Simulation summary

Formula  Symmetry  System  Functional  Number of unpaired electrons in the +1 charge state  Number of unpaired electrons in the 0 charge state
BiO11Sr2V3  P-1  substitutional F on the O site, 2i position, fractional coordinates 0.08, 0.26, 0.97  r²SCAN with HSE06 band edges  0.00  1
LaNbO4  I41/a  W on Nb's site  r²SCAN with HSE06 band edges  0.00  1